Calculated properties

Calculations on Co2 Ir1 Ni6 (C2/m) with r²SCAN yield an E_above_hull of 22 meV/atom, an energy of cohesion of 4.94 eV/atom, an electronic density of states at the Fermi level N(E_F) of 0.86 per eV per atom, a band value of the electronic specific heat coefficient of 18.36 mJ/(mol K²), a volumetric mass density of 11 g/cm3 and a formation enthalpy with spin-orbit coupling of 0.004 eV/atom.
With r²SCAN, we obtain for Au2 Rh1 Sc3 (P4/mmm) an E_above_hull of 20 meV/atom, an energy of cohesion of 4.97 eV/atom, an electronic density of states at the Fermi level N(E_F) of 0.59 per eV per atom, a band value of the electronic specific heat coefficient of 8.28 mJ/(mol K²), a volumetric mass density of 9.49 g/cm3 and a formation enthalpy with spin-orbit coupling of -0.934 eV/atom.
Calculations on IrPt5 (C2/m) with r²SCAN yield an E_above_hull of 40 meV/atom, an energy of cohesion of 5.88 eV/atom, an electronic density of states at the Fermi level N(E_F) of 1.53 per eV per atom, a band value of the electronic specific heat coefficient of 21.66 mJ/(mol K²), a volumetric mass density of 21.39 g/cm3 and a formation enthalpy with spin-orbit coupling of 0.040 eV/atom.
Calculations on FeIr2Al3 (P4/mmm) with r²SCAN yield an E_above_hull of 40 meV/atom, an energy of cohesion of 5.72 eV/atom, an electronic density of states at the Fermi level N(E_F) of 0.27 per eV per atom, a band value of the electronic specific heat coefficient of 3.84 mJ/(mol K²), a volumetric mass density of 11.32 g/cm3 and a formation enthalpy with spin-orbit coupling of -0.750 eV/atom.
With r²SCAN, we obtain for NdCuGa3 (I4mm) an E_above_hull of 0.0 meV/atom, an electronic density of states at the Fermi level N(E_F) of 0.26 per eV per atom, a band value of the electronic specific heat coefficient of 3.05 mJ/(mol K²) and a volumetric mass density of 7.54 g/cm3.
Calculations on LuRuGe (Pnma) with r²SCAN yield an E_above_hull of 33 meV/atom, an energy of cohesion of 5.59 eV/atom, an electronic density of states at the Fermi level N(E_F) of 0.77 per eV per atom, a band value of the electronic specific heat coefficient of 5.46 mJ/(mol K²) and a volumetric mass density of 10.84 g/cm3.
With r²SCAN, we obtain for Ge1 Mn1 Ni6 (P4/mmm) an E_above_hull of 18 meV/atom, an energy of cohesion of 4.58 eV/atom, an electronic density of states at the Fermi level N(E_F) of 0.55 per eV per atom, a band value of the electronic specific heat coefficient of 10.32 mJ/(mol K²) and a volumetric mass density of 8.95 g/cm3.
With r²SCAN, we obtain for Au1 O2 Zr2 (I4/mmm) an E_above_hull of 117 meV/atom, an energy of cohesion of 6.47 eV/atom, an electronic density of states at the Fermi level N(E_F) of 0.43 per eV per atom, a band value of the electronic specific heat coefficient of 5.05 mJ/(mol K²), a volumetric mass density of 9.18 g/cm3 and a formation enthalpy with spin-orbit coupling of -2.381 eV/atom.
With r²SCAN+rVV10, we obtain for Ba3 Mg1 O1 (Pm-3m) an E_above_hull of 51 meV/atom, an energy of cohesion of 3.43 eV/atom, an electronic density of states at the Fermi level N(E_F) of 0.45 per eV per atom, a band value of the electronic specific heat coefficient of 5.30 mJ/(mol K²) and a volumetric mass density of 4.35 g/cm3.
In experiments on Ni1 Sn1 Yb1 (Pnma), the Sommerfeld coefficient is 300 mJ/(mol K²). Calculations on Ni1 Sn1 Yb1 (Pnma) with r²SCAN yield an E_above_hull of 0.0 meV/atom, an energy of cohesion of 3.90 eV/atom, an electronic density of states at the Fermi level N(E_F) of 1.00 per eV per atom, a band value of the electronic specific heat coefficient of 7.08 mJ/(mol K²), a volumetric mass density of 9.68 g/cm3 and a formation enthalpy with spin-orbit coupling of -0.611 eV/atom.
With r²SCAN+U, we obtain for β-V2O(PO4) (I4_1/amd) an E_above_hull of 0.0 meV/atom, an electronic density of states at the Fermi level N(E_F) of 0.06 per eV per atom, a band value of the electronic specific heat coefficient of 1.12 mJ/(mol K²) and a volumetric mass density of 3.91 g/cm3.
Calculations on Mg3 Ni6 Si2 (Im-3m) with r²SCAN yield an E_above_hull of 63 meV/atom, an energy of cohesion of 4.24 eV/atom, an electronic density of states at the Fermi level N(E_F) of 0.46 per eV per atom, a band value of the electronic specific heat coefficient of 11.9 mJ/(mol K²) and a volumetric mass density of 5.45 g/cm3.